r²SCAN gives the Ca-Au-Bi compound CaAu₉Bi₂ in R-3m, #166 a real permittivity ε′ at 633 nm of -2.4 and an imaginary part of the dielectric function at 633 nm of 19.
r²SCAN predicts that the Ba-In-Al-Sn compound Ba₂In₃Al₄Sn in P-4m2, #115 has a real permittivity ε′ at 633 nm of 0.37 and an imaginary part of the dielectric function at 633 nm of 30.
r²SCAN predicts that the La-Mg-Al compound LaMg₉Al₂ in I4₁/amd, #141 has a real permittivity ε′ at 633 nm of -20 and an imaginary part of the dielectric function at 633 nm of 27.
r²SCAN gives the Ni-Pt compound Ni₄Pt₅ in I4/mmm, #139 a real permittivity ε′ at 633 nm of -19 and an imaginary part of the dielectric function at 633 nm of 23.
r²SCAN predicts that magnesium nickel boride (Mg₃Ni₇B₂) in R-3m, #166 has a real permittivity ε′ at 633 nm of -9.6 and an imaginary part of the dielectric function at 633 nm of 17.
r²SCAN+U predicts that quadruple perovskite CaCu₃Fe₄O₁₂ in Im-3, #204 has a real permittivity ε′ at 633 nm of 4.5 and an imaginary part of the dielectric function at 633 nm of 6.6.
r²SCAN+rVV10 gives S3 Sb4 in R-3m, #166 a real permittivity ε′ at 633 nm of 25 and an imaginary part of the dielectric function at 633 nm of 18.
r²SCAN gives lutetium cobalt iridium boride (LuCoIr₂B₂) in Cmmm, #65 a real permittivity ε′ at 633 nm of 3.1 and an imaginary part of the dielectric function at 633 nm of 22.
r²SCAN gives BaIr in P63/mmc a real permittivity ε′ at 633 nm of -2.7 and an imaginary part of the dielectric function at 633 nm of 9.0.
r²SCAN gives the La-Au-In-Al compound La₂Au₃InAl₄ in P-4m2, #115 a real permittivity ε′ at 633 nm of 0.91 and an imaginary part of the dielectric function at 633 nm of 16.
r²SCAN gives strontium ruthenium niobium oxide (Sr₂RuNbO₆) in I4/m, #87 a real permittivity ε′ at 633 nm of 10 and an imaginary part of the dielectric function at 633 nm of 1.2.
r²SCAN predicts that the Y-Pd-Zn compound Y₃Pd₂Zn₃ in P-62m, #189 has a real permittivity ε′ at 633 nm of -6.9 and an imaginary part of the dielectric function at 633 nm of 12.